DFT results

With DFT-r2SCAN, we obtain for Ag3Sc3ZrS8 [R-3m] an in-plane electron effective mass m*_ab of 1.0 mₑ and an effective mass of electrons along the crystallographic c axis of 1.9 mₑ.